First-principles data

Compound  Space group  Functional  Result  expt.
La$_{5}$Ir$_{2}$Sb  I4/mcm  r2SCAN  energy above hull (E$_{hull}$) 23 meV/atom; cohesive energy 5.45 eV atom⁻¹; electronic density of states at the Fermi level N(E$_{F}$) 0.78 per eV per atom; unrenormalised electronic heat capacity coefficient 14.64 mJ/(mol K²); volumetric mass density 8.55 g/cm³; energy of formation including the spin-orbit interaction -0.885 eV atom⁻¹  -
CaAg$_{5}$Zn$_{7}$  Imm2  r2SCAN  energy above hull (E$_{hull}$) 87 meV/atom; cohesive energy 2.13 eV atom⁻¹; electronic density of states at the Fermi level N(E$_{F}$) 0.33 per eV per atom; unrenormalised electronic heat capacity coefficient 10.3 mJ/(mol K²); volumetric mass density 7.68 g/cm³  -
Ni3Zn2  Fdd2  r2SCAN  energy above hull (E$_{hull}$) 108 meV/atom; cohesive energy 3.48 eV atom⁻¹; electronic density of states at the Fermi level N(E$_{F}$) 0.62 per eV per atom; unrenormalised electronic heat capacity coefficient 7.25 mJ/(mol K²); volumetric mass density 8.88 g/cm³  -
Mg$_{4}$Ag$_{5}$Zn  P4/mmm  r2SCAN  energy above hull (E$_{hull}$) 5 meV/atom; cohesive energy 2.44 eV atom⁻¹; electronic density of states at the Fermi level N(E$_{F}$) 0.26 per eV per atom; unrenormalised electronic heat capacity coefficient 6.2 mJ/(mol K²); volumetric mass density 6.67 g/cm³  -
Li$_{2}$PaNpS$_{4}$  P2/m  r2SCAN  energy above hull (E$_{hull}$) 52 meV/atom; cohesive energy 5.00 eV atom⁻¹; electronic density of states at the Fermi level N(E$_{F}$) 0.36 per eV per atom; unrenormalised electronic heat capacity coefficient 6.72 mJ/(mol K²); volumetric mass density 6.03 g/cm³; energy of formation including the spin-orbit interaction -1.768 eV atom⁻¹  -
Fe5Ge  P-3m1  r2SCAN  energy above hull (E$_{hull}$) 7 meV/atom; cohesive energy 4.59 eV atom⁻¹; electronic density of states at the Fermi level N(E$_{F}$) 0.59 per eV per atom; unrenormalised electronic heat capacity coefficient 8.34 mJ/(mol K²); volumetric mass density 8.14 g/cm³  -
Ag$_{3}$Te$_{2}$Cl$_{2}$  C2/m  r²SCAN+rVV10  energy above hull (E$_{hull}$) 36 meV/atom; cohesive energy 2.82 eV atom⁻¹; electronic density of states at the Fermi level N(E$_{F}$) 0.31 per eV per atom; unrenormalised electronic heat capacity coefficient 5.11 mJ/(mol K²); volumetric mass density 6.24 g/cm³; energy of formation including the spin-orbit interaction -0.367 eV atom⁻¹  -
La$_{3}$AuAl$_{3}$  C2/m  r2SCAN  energy above hull (E$_{hull}$) 60 meV/atom; cohesive energy 4.28 eV atom⁻¹; electronic density of states at the Fermi level N(E$_{F}$) 0.69 per eV per atom; unrenormalised electronic heat capacity coefficient 11.48 mJ/(mol K²); volumetric mass density 6.12 g/cm³; energy of formation including the spin-orbit interaction -0.576 eV atom⁻¹  -
TiSnS$_{2}$  P3m1  r²SCAN+rVV10  energy above hull (E$_{hull}$) 53 meV/atom; cohesive energy 4.76 eV atom⁻¹; electronic density of states at the Fermi level N(E$_{F}$) 0.59 per eV per atom; unrenormalised electronic heat capacity coefficient 5.52 mJ/(mol K²); volumetric mass density 4.65 g/cm³; energy of formation including the spin-orbit interaction -1.119 eV atom⁻¹  -
TiTa2W3  P4/mmm  r2SCAN  energy above hull (E$_{hull}$) 84 meV/atom; cohesive energy 7.43 eV atom⁻¹; electronic density of states at the Fermi level N(E$_{F}$) 1.05 per eV per atom; unrenormalised electronic heat capacity coefficient 14.82 mJ/(mol K²); volumetric mass density 16.1 g/cm³; energy of formation including the spin-orbit interaction -0.011 eV atom⁻¹  -
TiTeSe  P3m1  r²SCAN+rVV10  energy above hull (E$_{hull}$) 0.0 meV/atom; cohesive energy 4.45 eV atom⁻¹; electronic density of states at the Fermi level N(E$_{F}$) 0.34 per eV per atom; unrenormalised electronic heat capacity coefficient 2.37 mJ/(mol K²); volumetric mass density 5.68 g/cm³; energy of formation including the spin-orbit interaction -1.075 eV atom⁻¹  TiTeSe (CdI2 type, P-3m1): density = 5.79 g/cm³ (X-ray diffraction)
MnNi$_{6}$Al  P4/mmm  r2SCAN  energy above hull (E$_{hull}$) 8 meV/atom; cohesive energy 4.65 eV atom⁻¹; electronic density of states at the Fermi level N(E$_{F}$) 0.49 per eV per atom; unrenormalised electronic heat capacity coefficient 9.20 mJ/(mol K²); volumetric mass density 8.14 g/cm³  -
BaLa  P4/nmm  r2SCAN  energy above hull (E$_{hull}$) 86 meV/atom; cohesive energy 2.90 eV atom⁻¹; electronic density of states at the Fermi level N(E$_{F}$) 1.21 per eV per atom; unrenormalised electronic heat capacity coefficient 5.72 mJ/(mol K²); volumetric mass density 4.60 g/cm³  -
V$_{6}$AuAs  Pm$\bar{3}$  r2SCAN  energy above hull (E$_{hull}$) 37 meV/atom; cohesive energy 4.58 eV atom⁻¹; electronic density of states at the Fermi level N(E$_{F}$) 0.52 per eV per atom; unrenormalised electronic heat capacity coefficient 9.84 mJ/(mol K²); volumetric mass density 8.49 g/cm³; energy of formation including the spin-orbit interaction -0.306 eV atom⁻¹  -
Ba$_{2}$C$_{2}$I  P$\bar{1}$  r²SCAN+rVV10  energy above hull (E$_{hull}$) 0.0 meV/atom; cohesive energy 5.05 eV atom⁻¹; electronic density of states at the Fermi level N(E$_{F}$) 0.30 per eV per atom; unrenormalised electronic heat capacity coefficient 3.55 mJ/(mol K²); volumetric mass density 4.69 g/cm³; energy of formation including the spin-orbit interaction -0.782 eV atom⁻¹  -
Hf$_{4}$BCS$_{2}$  P2/m  r2SCAN  energy above hull (E$_{hull}$) 58 meV/atom; cohesive energy 7.00 eV atom⁻¹; electronic density of states at the Fermi level N(E$_{F}$) 0.28 per eV per atom; unrenormalised electronic heat capacity coefficient 5.36 mJ/(mol K²); volumetric mass density 10.76 g/cm³; energy of formation including the spin-orbit interaction -1.352 eV atom⁻¹  -